DFT results

Task: estimate the r2SCAN result for CaAuLi (Imm2).
Answer: unit cell volume 262.7 Å³ and number of formula units Z 4

Q: What does r2SCAN+D3(BJ) give for NiV₂Se₆ (C2/m)?
A: The unit cell volume (Z = 2) is 353.6 Å³ and the volume per atom is 19.64 Å³.